DFT results

## AlP (110) (F-43m)/AlGaAs2 (112) (P-4m2) [zincblende (110)], lattice match 2
r²SCAN+rVV10 results
remark: not checked against measurements
valence band offset of AlP with respect to AlGaAs2: -0.90 eV
conduction band offset of AlP with respect to AlGaAs2: -0.39 eV